Compound & Symmetry & Method & Result \\
\hline
AlN & - & DFT (r2SCAN) & cell volume V 41.55 Å³; number of formula units Z 2; volume per atom 10.39 Å³ \\
Ba$_{4}$Bi$_{3}$O$_{11}$ & #38 & DFT (r2SCAN) & cell volume V (Z = 2) 660.2 Å³ \\
YRuCu & #63 & DFT (r2SCAN) & cell volume V 211.4 Å³; number of atoms in the cell 12 \\
SrNi$_{2}$Ge & #194 & DFT (r2SCAN) & cell volume V 152.0 Å³; number of formula units Z 2; volume per atom 19.00 Å³ \\